Simulation summary

Q: What does WC give for ordered Si0.75Ge0.25 in Fm-3m, #225 (remark: doubtful: the k-mesh, or the interpolation on it, may be too coarse)?
A: The density of states within about 0.2 eV of the Fermi level is 0.449 states/eV per atom and the mean Fermi velocity is 14.42 10⁵ m/s.

Task: estimate the r2SCAN+rVV10 result for C14H11GdN2O11 in P-1.
Answer: Curie Weiss temperature -1.4 K

Task: estimate the rVV10 result for CHP5O3 in Cc, #9.
Answer: theoretical smallest direct gap 1.010 eV

Task: estimate the r2SCAN with HSE06 band edges result for lanthanum incorporated on the calcium sublattice (La_Ca) in CaAl2O(BO3)2 in R-3c, #167.
Answer: zero phonon line (hole capture at charge 0) 5.69 eV, relaxation energy (hole capture at charge 0) 2.18 eV, mean phonon energy (hole capture at charge 0) 87 meV, classical barrier to nonradiative capture (hole capture at charge 0) 1.42 eV, emission peak if radiative (hole capture at charge 0) 3.52 eV and emission width at 300 K (hole capture at charge 0) 1.06 eV

Q: What does HSE06 give for CsTlRhCl6 in P312, #149?
A: The theoretical least direct gap is 0.92 eV.

Q: What does r²SCAN give for Sr2PdZn4Ge3 in P-4m2, #115?
A: The electrons per atom (filled shells, Pd 4d) is 9.6, the band centre from the Fermi level (filled shells, Pd 4d) is -2.97 eV, the electrons per atom (filled shells, Zn 3d) is 10, the band centre from the Fermi level (filled shells, Zn 3d) is -7.68 eV, the electrons per atom (filled shells, Ge 4s) is 1.7 and the band centre from the Fermi level (filled shells, Ge 4s) is -8.72 eV.

Q: What does r2SCAN+rVV10 shifted to the HSE06 gap give for SrLaCuSe3 in P21/m, #11?
A: The refractive index at long wavelengths is 2.49, the electronic permittivity is 6.20, the refractive index at 589 nm is 2.73, the birefringence at long wavelengths is 0.104, the birefringence at 589 nm is 0.161 and the onset of direct absorption at 1 per μm is 2.31 eV.

Q: What does r²SCAN give for 19H-carborundum in P3m1, #156?
A: The energy of formation is -0.30 eV per atom.
In experiments on SiC (phase not stated), the formation enthalpy is -67 kJ/mol, or -0.347 eV/atom (298 K).